Calculated properties

When Y2ZnIn [Fm-3m] (+0.5% biaxial strain in the (110) plane) is calculated with DFT-LDA, the density of states within about 0.2 eV of the Fermi level is 0.769 states/eV per atom and the mean Fermi velocity is 3.088 10⁵ m/s.
When LaCaS2 [R-3m] (on the lattice of CaYS2) is calculated with OFR2, the density of states within about 0.2 eV of the Fermi level is 0.346 states/eV per atom and the mean Fermi velocity is 6.156 10⁵ m/s.
When Al2ZnAu2 [Pmmn] is calculated with DFT (r2SCAN), the density of states within about 0.2 eV of the Fermi level is 0.223 states/eV per atom.
When Co2SiGe2 [P-3m1] is calculated with DFT-LDA, the density of states within about 0.2 eV of the Fermi level is 0.476 states/eV per atom.
When SnSeTe [P-3m1] is calculated with DFT (PBEsol), the density of states within about 0.2 eV of the Fermi level is 0.628 states/eV per atom.
We ran DFT (r2SCAN) on Al4CoSc2Ge2 [I4/mmm] and found that its density of states within about 0.2 eV of the Fermi level is 0.238 states/eV per atom.
When RuCo2Ni2 [R-3m] (+1.6% biaxial strain in the (0001) plane, other dimensions held) is calculated with DFT (PBEsol), the density of states within about 0.2 eV of the Fermi level is 1.257 states/eV per atom, the spin polarisation near the Fermi level is -36.51 %, the largest spin moment on one atom is 1.742 μB, the energy relative to the unstrained cell is 10.46 meV/atom and the mean in-plane stress, positive in tension is 8.933 GPa.
We ran DFT (r2SCAN) on ZnSc2N(110) surface [Cmcm] (9.3 Å film) and found that its density of states within about 0.2 eV of the Fermi level is 0.666 states/eV per atom.
We ran DFT (r2SCAN) on ZrYN2 [R-3m] and found that its density of states within about 0.2 eV of the Fermi level is 0.233 states/eV per atom, its mean Fermi velocity is 8.392 10⁵ m/s, its Drude plasma energy (mean over directions) is 6.152 eV, its Drude plasma energy (in the basal plane) is 6.056 eV, its Drude plasma energy (along c) is 6.341 eV and its resistivity times mean free path, ρλ (mean over directions) is 11.93 10⁻¹⁶ Ω m².
We ran DFT (PBEsol) on Pd2Ta [Immm] (+3.6% biaxial strain in the (001) plane) (remark: doubtful: the average over energy may be far from the value at the Fermi level itself, and can even change the other way) and found that its density of states within about 0.2 eV of the Fermi level is 0.629 states/eV per atom.
We ran DFT (PBEsol) on Au3Nb [P4/nmm] and found that its density of states within about 0.2 eV of the Fermi level is 0.725 states/eV per atom.
When CrVMoNbC2 [P4mm] is calculated with DFT (r2SCAN), the density of states within about 0.2 eV of the Fermi level is 0.500 states/eV per atom.
We ran DFT (r2SCAN) on In2Ca6O [Fm-3m] (+1% biaxial strain in the (110) plane) and found that its density of states within about 0.2 eV of the Fermi level is 1.001 states/eV per atom, its energy relative to the unstrained cell is 1.323 meV/atom and its mean in-plane stress, positive in tension is 0.777 GPa.
When PtFeO3 [R-3] is calculated with DFT (r2SCAN) (remark: not the ground state), the density of states within about 0.2 eV of the Fermi level is 0.765 states/eV per atom and the largest spin moment on one atom is 3.637 μB.
We ran PBEsol+SOC on Al4Cu2Fe(0001) surface [R-3m] (6.6 Å film) and found that its density of states within about 0.2 eV of the Fermi level is 0.446 states/eV per atom, its largest spin moment on one atom is 0.584 μB and its largest orbital moment on one atom, in size is 0.029 μB.
When RuKCs2H6 [Fm-3m] is calculated with DFT (r2SCAN) (remark: doubtful: the run may have ended in a false, metastable or unconverged electronic or spin state), the density of states within about 0.2 eV of the Fermi level is 0.779 states/eV per atom and the spin polarisation near the Fermi level is -100 %.
When cubic perovskite TaSrO3 (+4.5% biaxial strain in the (110) plane) is calculated with v2-sregTM, the density of states within about 0.2 eV of the Fermi level is 0.250 states/eV per atom.
We ran MGGAC on BaMg5Ga2 [Immm] and found that its density of states within about 0.2 eV of the Fermi level is 0.386 states/eV per atom.
When IrN [F-43m] is calculated with rSCAN, the density of states within about 0.2 eV of the Fermi level is 0.598 states/eV per atom and the mean Fermi velocity is 5.761 10⁵ m/s.
When SnHgCu2S2Te2 [Fmm2] is calculated with SCAN+rVV10, the density of states within about 0.2 eV of the Fermi level is 0.088 states/eV per atom.
We ran DFT-LDA on Cu3Pt2Ni [Pmmm] and found that its density of states within about 0.2 eV of the Fermi level is 0.883 states/eV per atom, its spin polarisation near the Fermi level is -24.54 % and its largest spin moment on one atom is 0.508 μB.
We ran DFT (PBEsol) on AgPdSr2 [P21/m] and found that its density of states within about 0.2 eV of the Fermi level is 0.499 states/eV per atom.
When Al2In2NAs3 [Cmmm] is calculated with DFT (PBEsol), the density of states within about 0.2 eV of the Fermi level is 0.340 states/eV per atom.
When Sb2Ga2P3As [P3m1] is calculated with WC, the density of states within about 0.2 eV of the Fermi level is 0.323 states/eV per atom.
We ran DFT-LDA on TaTiW3 [I4mm] and found that its density of states within about 0.2 eV of the Fermi level is 0.835 states/eV per atom.
We ran DFT (r2SCAN) on PbInCuTe3Se [P1] and found that its density of states within about 0.2 eV of the Fermi level is 0.182 states/eV per atom.
We ran LAK on KNaIn2Si2 [P4mm] (remark: doubtful) and found that its density of states within about 0.2 eV of the Fermi level is 0.148 states/eV per atom.
We ran r²SCAN+rVV10 on Ni3MgS4 [P-43m] (+1.5% shear strain between [001] and [110]) and found that its density of states within about 0.2 eV of the Fermi level is 0.776 states/eV per atom, its energy relative to the unstrained cell is 0.306 meV/atom and its shear stress is 0.382 GPa.
When HfZr4N5 [I4/mmm] (-1.2% biaxial strain in the (001) plane) is calculated with LAK, the density of states within about 0.2 eV of the Fermi level is 0.305 states/eV per atom.
When InHgPTe [R3m] is calculated with DFT (PBEsol), the density of states within about 0.2 eV of the Fermi level is 0.040 states/eV per atom, the shear modulus (Hill average) is 19.78 GPa, the Young's modulus (Hill average) is 52.67 GPa, the elastic constant C11 is 80.84 GPa, the elastic constant C12 is 34.97 GPa and the elastic constant C13 is 34.80 GPa.
We ran HSEsol on PdTi6Se2 [P-62m] and found that its density of states within about 0.2 eV of the Fermi level is 0.324 states/eV per atom.
When Sc3Ru2Al [P4/mmm] is calculated with hybrid DFT (HSE06), the density of states within about 0.2 eV of the Fermi level is 0.385 states/eV per atom.